CsTl2BiF6 [R3] by r²SCAN+rVV10 -> atomic volume 21.2 A^3/atom
BaMgPH [P63mc] by DFT-PBEsol -> min. optical phonon freq. at Γ (imag. as negative) 68.73 cm^-1, average ε∞ 7.106, n_avg (long-wavelength limit, mean over directions) 2.666
F₁₂Mn₄Rb₃ [Im3̄m, cubic] by r²SCAN+U -> perceptual lightness L* 8, colour parameter a* -3, CIE b* -12, chroma in the CIE L*a*b* colour space 13
LuNi0.5Fe0.5O3 [Pnma], random alloy by r²SCAN+U -> site-averaged size of the atomic-sphere spin moment on iron 3.82 μB, site-averaged size of the atomic-sphere spin moment on nickel 1.34 μB, site-averaged size of the atomic-sphere spin moment on oxygen 0.08 μB
O₅Sr₂Ti₂ [P4/mmm, tetragonal], neutral native strontium interstitial, calculated in a cell of 36 atoms by DFT (r2SCAN) -> maximum change in position of a host atom 0.479 Å
Bi₂Hf₂Si₃ [Cmcm, orthorhombic] by r²SCAN+rVV10 -> atomic volume 21.5 A^3/atom
InB3NP3 [Pm], at 12 GPa by HSEsol -> calculated E_gap 0.00 eV
Po₃SbSc [R3m, rhombohedral], temperature: 300 by Boltzmann equation in r²SCAN+rVV10 -> mean κ_lat at T = 300 K obtained by solving the phonon Boltzmann equation with r2SCAN force constants 2.21 W/m·K, κ_lat along the lowest-conductivity axis (T = 300 K, r2SCAN+rVV10) 1.09 W/m·K, lattice thermal conductivity anisotropy ratio κ_max/κ_min at 300 K (BTE, r2SCAN) 2.55, mean phonon Γ/ω (r2SCAN+vdW, 300 K) 1.8 %, r2SCAN BTE coherent share of κ_lat at 300 K 2.30 %
InGaAs (In fraction 0.8125)/AlAsSb (Sb fraction 0.4375) (substrate: InP(001)) by HSE06 with spin–orbit coupling -> conduction-band offset (AlAs₀.₅₆₂₅Sb₀.₄₃₇₅ minus In₀.₈₁₂₅Ga₀.₁₈₇₅As) 0.955 eV, valence-band offset (In₀.₈₁₂₅Ga₀.₁₈₇₅As minus AlAs₀.₅₆₂₅Sb₀.₄₃₇₅) 0.176 eV, calculated band gap Eg of In₀.₈₁₂₅Ga₀.₁₈₇₅As 0.421 eV, calculated band gap Eg of AlAs₀.₅₆₂₅Sb₀.₄₃₇₅ 1.55 eV
MgCO₃(101̄4) with a W(110) overlayer by r²SCAN+rVV10 (remark: this method failed its lab check) -> work of separation 0.68 J/m^2, effective work of adhesion min(W_sep, 2γ_metal) 0.68 J/m^2, contact angle (CA) 146 degrees
FeTa₃W₂ [P4/mmm, tetragonal] by DFT (r2SCAN) -> mean Bader basin volume V_Bader of Ta 14.8 Å3, mean Bader basin volume V_Bader of W 18.7 Å3, mean Bader basin volume V_Bader of Fe 14.7 Å3
TiSi/Si(001), with Li segregation by DFT (r2SCAN) -> interface energy E_int 1.37 J/m^2
amorphous Si0.9Be0.1O1.9 on 4H-SiC by DFT (r2SCAN) (remark: a learned potential made the glass) -> ρ (insulator) 2.239 g/cm^3, optical dielectric constant of the insulator 2.160
Ti6WRu5 [Immm] by DFT (r2SCAN) -> real part of the dielectric constant at a wavelength of 633 nm 18, imaginary relative permittivity (2nk) at 633 nm 43
CeLaNa₂Se₄ [P2/m, monoclinic] by r²SCAN+rVV10 -> electron density-of-states effective mass 7.2 m0, conduction band effective density of states Nc at 300 K 4.8e+20 cm^-3, energy of the next same-spin conduction band above the lowest conduction band 0.00 eV, valence band DOS mass 28 m0, effective density of states at the valence band edge at 300 K 3.6e+21 cm^-3, energy offset ΔE to the next same-spin valence band 1.49 eV
Ag₃P₇Si [P2₁/m, monoclinic] by DFT (r2SCAN) -> formation energy -0.06 eV per atom
perovskite CdHfO₃ by hybrid DFT (HSE06) -> calculated minimum direct energy gap 4.06 eV, calculated band gap in the presence of spin-orbit coupling 4.04 eV, calculated direct gap Eg,dir with spin-orbit coupling included 4.04 eV
AgNO₃ [R3m, rhombohedral], electrons in the conduction band by HSE06 with spin–orbit coupling -> Seebeck coefficient (1e+18 cm⁻³ doping, 300 K) -511 μV/K, Seebeck coefficient (1e+19 cm⁻³ doping, 300 K) -315 μV/K, Seebeck coefficient (1e+20 cm⁻³ doping, 300 K) -138 μV/K, Seebeck coefficient (1e+21 cm⁻³ doping, 300 K) -40 μV/K
scheelite-type AsO₄Sm, electrons in the conduction band by r²SCAN with spin–orbit coupling -> Seebeck coefficient (1e+18 cm⁻³ doping, 300 K) -424 μV/K, Seebeck coefficient (1e+19 cm⁻³ doping, 300 K) -240 μV/K, Seebeck coefficient (1e+20 cm⁻³ doping, 300 K) -151 μV/K, Seebeck coefficient (1e+21 cm⁻³ doping, 300 K) -87 μV/K
ordered Zr₀.₇₅Ti₀.₂₅F₂ [R3m, rhombohedral] by HSE06+D3 -> calculated E_gap 2.31 eV
B₄MnZr [Pbam, orthorhombic] by DFT (r2SCAN) (remark: metallic, and in good metals electrons carry most of the heat) -> Pugh's ratio B/G 1.11, longitudinal sound velocity 9.25 km s⁻¹, transverse speed of sound 5.92 km s⁻¹, Debye-averaged speed of sound 6.50 km s⁻¹, Debye temperature 933 K, minimum lattice thermal conductivity 2.7 W/m·K
HfO₆Ti₂ [C2/m, monoclinic] by DFT (r2SCAN) -> main component Vzz of the EFG tensor at Hf 42.9 ×10²¹ V/m², Hf-site field-gradient asymmetry parameter 0.16, absolute value of the nuclear quadrupole coupling constant of hafnium 3492 MHz, highest pure quadrupole resonance frequency of hafnium 746 MHz, main component Vzz of the EFG tensor at Ti 3.07 ×10²¹ V/m², Ti-site field-gradient asymmetry parameter 0.65
Mn₄ScTi [F4̄3m, cubic], (111) biaxial strain, ε = -1% by DFT-PBEsol -> DOS within ~0.2 eV of EF 1.237 states/eV per atom, spin polarization near the Fermi level 30.82 %, highest spin magnetic moment among all atomic sites 0.697 μB, elastic strain energy 1.724 meV atom⁻¹, half-trace of the in-plane stress tensor (compression negative) -2.419 GPa
tetragonal Mo₅Si₃(101) on a tetragonal Nb₃B₂(100) substrate by r²SCAN+rVV10 -> work of separation 5.06 J/m^2, shortest distance across the interface 2.02 Å, contact potential difference (CPD) 0.72 eV
As₄GeHg₂Si [I4̄, tetragonal], (100) slab by DFT-PBEsol -> E_surf 0.56 J/m^2
LaN₄Zr₃ [P6₃/mmc, hexagonal] by DFT (r2SCAN) -> perceptual lightness L* 84, colour parameter a* -1, CIE b* 65, chroma in the CIE L*a*b* colour space 65
Bi₂NbTi₅ [P4̄m2, tetragonal] by DFT (r2SCAN) -> site-projected magnetic moment of Nb -0.15 μB, site-projected magnetic moment of Bi -0.03 μB
KPS₄Sn [P2₁/c, monoclinic], vacant sulfur site, Wyckoff site 4e at 0.13, 0.08, 0.93, growth conditions giving the lowest defect formation energy by r²SCAN with HSE06 band edges (remark: further charges may be stable) -> defect formation enthalpy with the Fermi energy at midgap 0.84 eV
Tl2HgBr4 [C2/m] by r²SCAN+rVV10 shifted to the HSE06 gap -> na(589 nm) 2.28, index of refraction for b-polarized light (589 nm) 2.39, refractive index at 589 nm normal to the ab plane 2.49
LiNpS₃Tl [Cmcm, orthorhombic] by r²SCAN shifted to the HSE06 gap -> calculated energy difference ΔE (absorption onset minus band gap) 0.39 eV, absorption threshold for vertical transitions at α = 10 μm⁻¹ 3.42 eV, α_dir(589 nm) 0.00 per μm, photovoltaic efficiency limit of a 0.5 μm film from direct optical transitions 13.0 %
F₈RhZn₂ [C2/m, monoclinic] by DFT (r2SCAN) -> C46 -4.7 GPa
CrRuV₂ [Fm3̄m, cubic] by DFT (r2SCAN) -> 450 nm reflectance 64 %, 550 nm reflectance 62 %, 633 nm reflectance 60 %, 650 nm reflectance 60 %